Calculated properties

Formula & Space group & Case & Functional & Calculated band gap [eV] \\
\hline
walstromite (BaCa$_2$Si$_3$O$_9$) & - & - & DD-RSH-CAM with spin-orbit coupling & 8.69 \\
MgRuGa & Pmmm & (100) plane strained biaxially by +2.4% & HSE & 0.00 \\